DFT results

BaMgZnI6 (space group Pc); r²SCAN+rVV10; total spin moment: 0.00 μB/formula unit
Li2PaCl6 (space group P42/mnm); r²SCAN; total spin moment: 1.00 μB/formula unit
MnZrF6·5H2O (space group C2); r²SCAN+U+rVV10; total spin moment: 0.00 μB/formula unit
Nb4W5 (space group I4/mmm); r²SCAN; total spin moment: 0.00 μB/formula unit